Simulation summary

compound, space group, system, functional, isotropic average of κ_ph at T = 300 K from the Peierls-Boltzmann equation at the PBEsol level [W/mK], "smallest eigenvalue of κ_lat (PBEsol, phonon BTE, T = 300 K) [W/mK]", "ratio of κ_ph in the most conductive direction to that in the least conductive (300 K, Boltzmann equation, PBEsol)", "phonon ⟨Γ/ω⟩ at 300 K (PBEsol, BTE) [%]", "coherence fraction κ_C/κ_L at 300 K (PBEsol, BTE) [%]"
Sr3P14, P21/c, temperature: 300, Boltzmann equation in PBEsol, 0.83, 0.66, 1.67, 2.68, 20.87